HfTiO4 (P2/c), Ti on Hf's site; r²SCAN with HSE06 band edges; charge-state transition level (0/1-) referenced to the VBM: 3.61 eV; charge-state transition level (0/1-) under the CBM: 1.22 eV
stibnite antimony trisulfide, interstitial H; r²SCAN+rVV10 with HSE06 band edges; charge-state transition level (1+/1-) referenced to the VBM: 1.27 eV; charge-state transition level (1+/1-) under the CBM: 0.55 eV
YMgInS4 (Imma), Sn on In's site; HSE06; charge-state transition level (1+/0) referenced to the VBM: 1.70 eV; charge-state transition level (1+/0) under the CBM: 0.02 eV
rock salt magnesium sulfide (Fm3̄m, No. 225), interstitial S; r²SCAN with HSE06 band edges; charge-state transition level (2+/1+) referenced to the VBM: 0.26 eV; charge-state transition level (2+/1+) under the CBM: 3.55 eV; charge-state transition level (1+/0) referenced to the VBM: 0.95 eV; charge-state transition level (1+/0) under the CBM: 2.86 eV
2H-aluminum nitride, substitutional B impurity at the Al site next to a missing Al atom; HSE06 (remark: B_Al–v_Al can rearrange into a lower defect); charge-state transition level (1+/0) referenced to the VBM: 1.09 eV; charge-state transition level (1+/0) under the CBM: 4.51 eV; charge-state transition level (0/1-) referenced to the VBM: 2.01 eV; charge-state transition level (0/1-) under the CBM: 3.59 eV; charge-state transition level (1-/2-) referenced to the VBM: 2.49 eV; charge-state transition level (1-/2-) under the CBM: 3.11 eV
zirconium silicate (I4₁/amd, No. 141), substitutional N impurity at the O site next to a substitutional Y impurity at the Zr site; HSE06 (remark: N_O–Y_Zr(+4) may not be converged; the host may rearrange around N_O–Y_Zr(+1); the host may rearrange around N_O–Y_Zr(+4)); charge-state transition level (4+/1+) referenced to the VBM: 1.37 eV; charge-state transition level (4+/1+) under the CBM: 5.08 eV
2H-tungsten diselenide (P6₃/mmc, No. 194), interstitial Al; r²SCAN+rVV10 with HSE06 band edges (remark: further charges may be stable); charge-state transition level (2+/1+) referenced to the VBM: 0.35 eV; charge-state transition level (2+/1+) under the CBM: 1.15 eV; charge-state transition level (1+/0) referenced to the VBM: 1.45 eV; charge-state transition level (1+/0) under the CBM: 0.06 eV
a-SiN₁.₃₃₃, substitutional S impurity at the Si site, mean of the individual site values; HSE06 (remark: this method failed its lab check in oxides; a learned potential made the glass); charge-state transition level (2+/1+) referenced to the VBM: 1.16 eV; charge-state transition level (2+/1+) under the CBM: 3.05 eV; charge-state transition level (1+/0) referenced to the VBM: 0.38 eV; charge-state transition level (1+/0) under the CBM: 3.83 eV; charge-state transition level (0/1-) referenced to the VBM: 2.92 eV; charge-state transition level (0/1-) under the CBM: 1.29 eV
ordered Hf₀.₅Zr₀.₅O₂ (Pc, No. 7), substitutional Al impurity at the Hf site next to a substitutional F impurity at the O site, chemically ordered alloy; r2SCAN; charge-state transition level (1+/0) referenced to the VBM: 0.02 eV; charge-state transition level (0/1-) referenced to the VBM: 4.57 eV; charge-state transition level (1-/2-) referenced to the VBM: 4.63 eV
CaTe2O5 (P21/c), interstitial Ca; DD-RSH-CAM (remark: further charges may be stable); charge-state transition level (2+/0) referenced to the VBM: 4.60 eV; charge-state transition level (2+/0) under the CBM: 1.59 eV
ordered Mg₀.₇₅Zn₀.₂₅O (P4/mmm, No. 123), missing O atom, 1d site at (0.5, 0.5, 0.5); HSE06; charge-state transition level (2+/1+) referenced to the VBM: 2.07 eV; charge-state transition level (2+/1+) under the CBM: 2.46 eV; charge-state transition level (1+/0) referenced to the VBM: 2.33 eV; charge-state transition level (1+/0) under the CBM: 2.20 eV
rhombohedral lithium niobate (R3c, No. 161), substitutional Sb impurity at the Nb site; DD-RSH-CAM; charge-state transition level (4+/1+) referenced to the VBM: 1.73 eV; charge-state transition level (4+/1+) under the CBM: 4.48 eV; charge-state transition level (1+/0) referenced to the VBM: 1.78 eV; charge-state transition level (1+/0) under the CBM: 4.43 eV; charge-state transition level (0/1-) referenced to the VBM: 5.22 eV; charge-state transition level (0/1-) under the CBM: 0.99 eV
1T-PtS2 (P-3m1), interstitial Li; DD-RSH-CAM; charge-state transition level (1+/0) referenced to the VBM: 1.05 eV; charge-state transition level (1+/0) under the CBM: 0.02 eV
α-triphosphorus pentanitride (C2/c, No. 15), substitutional O impurity at the N site, at (0.13, 0.36, 0.19), Wyckoff 8f; r²SCAN with HSE06 band edges; charge-state transition level (1+/1-) referenced to the VBM: 3.12 eV; charge-state transition level (1+/1-) under the CBM: 1.93 eV
antifluorite dimagnesium carbide, substitutional Ni impurity at the Mg site; HSE06; charge-state transition level (3+/2+) referenced to the VBM: 0.21 eV; charge-state transition level (3+/2+) under the CBM: 1.19 eV; charge-state transition level (2+/0) referenced to the VBM: 0.35 eV; charge-state transition level (2+/0) under the CBM: 1.05 eV; charge-state transition level (0/1-) referenced to the VBM: 0.60 eV; charge-state transition level (0/1-) under the CBM: 0.80 eV
Ge1 O6 Se2 (Pa3̄, No. 205), substitutional As impurity at the Ge site; HSE06; charge-state transition level (1+/1-) referenced to the VBM: 3.67 eV; charge-state transition level (1+/1-) under the CBM: 1.42 eV
lanthanum selenite (Pnma, No. 62), missing O atom, 8d site (0.07, 0.04, 0.85); r²SCAN with HSE06 band edges (remark: further charges may be stable); charge-state transition level (2+/1+) referenced to the VBM: 1.39 eV; charge-state transition level (2+/1+) under the CBM: 3.67 eV; charge-state transition level (1+/0) referenced to the VBM: 2.19 eV; charge-state transition level (1+/0) under the CBM: 2.86 eV
SrAgSF (P4/nmm), S on F's site; HSE06 (remark: The perfect crystal gains by a distortion that a defect or a carrier set off in another calculation, so it is probably unstable at 0 K, and these numbers are for the undistorted form); charge-state transition level (1+/1-) referenced to the VBM: 0.94 eV; charge-state transition level (1+/1-) under the CBM: 1.37 eV
LaV2O6(IO3) (Pbcm), V on La's site; HSE06; charge-state transition level (3+/2+) referenced to the VBM: 0.85 eV; charge-state transition level (3+/2+) under the CBM: 3.10 eV; charge-state transition level (2+/1+) referenced to the VBM: 1.24 eV; charge-state transition level (2+/1+) under the CBM: 2.71 eV; charge-state transition level (1+/0) referenced to the VBM: 2.02 eV; charge-state transition level (1+/0) under the CBM: 1.93 eV
La2SiO4Se (Pbcm), Zr on La's site, site 4d at 0.38 0.54 0.25; r²SCAN with HSE06 band edges; charge-state transition level (2-/3-) referenced to the VBM: 3.39 eV; charge-state transition level (2-/3-) under the CBM: 0.37 eV
quartz-type germanium dioxide, substitutional Y impurity at the Ge site; PBE0 (remark: Y_Ge can rearrange into a lower defect); charge-state transition level (0/1-) referenced to the VBM: 2.15 eV
CuAl3P2Se2 (P-4m2), Cu vacancy; HSE06; charge-state transition level (0/1-) referenced to the VBM: 0.18 eV; charge-state transition level (0/1-) under the CBM: 1.73 eV
cubic BAs (F-43m), vacancy of As next to a vacancy of B; HSE06 (remark: v_As–v_B(-2) can rearrange into a lower defect; v_As–v_B can rearrange into a lower defect); charge-state transition level (2-/3-) referenced to the VBM: 1.81 eV; charge-state transition level (2-/3-) under the CBM: 0.02 eV
B1 barium sulfide, missing S atom; HSE06 (remark: further charges may be stable); charge-state transition level (2+/1+) referenced to the VBM: 1.88 eV; charge-state transition level (2+/1+) under the CBM: 1.24 eV; charge-state transition level (1+/0) referenced to the VBM: 3.04 eV; charge-state transition level (1+/0) under the CBM: 0.08 eV